Computed values

With r²SCAN, we obtain for Ta5MgC6 (C2/m) a R(450 nm) of 35 %, a R(550 nm) of 38 %, a R(633 nm) of 41 % and a R(650 nm) of 42 %.

Calculations on Zn2CuSeO6 (C2/c) with r²SCAN yield an energy above hull (E_hull) of 74 meV per atom, a cohesive energy per atom of 3.67 eV/atom and a mass density of 5.77 g/cm³.

With r2SCAN+rVV10, we obtain for Cu2KIBrCl (P2_1/m) a m_e* of 0.40 m₀.

With r2SCAN with HSE06 band edges, we obtain for a substitutional Mg impurity at the Ga site (Mg_Ga) in GaScSr2S5 (Cmc2_1) a no. of unpaired e⁻ (charge +1) of 0.00, a no. of unpaired e⁻ (charge 0) of 1 and a no. of unpaired e⁻ (charge -1) of 0.00.

With HSE06+SOC, we obtain for hole-type charge carriers in Ag2Si2O5 (Pbcn) a highest power factor normalised by the relaxation time at room temperature of 11 ×10¹⁰ W/(m K² s), a highest power factor normalised by the relaxation time at 600 K of 17 ×10¹⁰ W/(m K² s) and a highest power factor normalised by the relaxation time at 900 K of 17 ×10¹⁰ W/(m K² s).

With LDA, we obtain for Y2AgSi (Amm2) a volume per atom of 22 Å³/atom.

With PBE0, we obtain for a missing O atom adjacent to a substitutional Sb impurity at the Ge site (v_O–Sb_Ge) in rutile germanium dioxide (P4_2/mnm) a metastable transition level ε(3+/2+) measured from the VBM of 1.65 eV and a metastable transition level ε(2+/1+) measured from the VBM of 1.57 eV.

Calculations on Pr21Fe8C12Bi7 (Fm-3m) with r²SCAN yield a shear elastic modulus of 44.9 GPa, a Young modulus of 110 GPa, a ν of 0.23, a mass density of 7.53 g/cm³, a bulk modulus of elasticity of 67.2 GPa and an A_U of 0.03.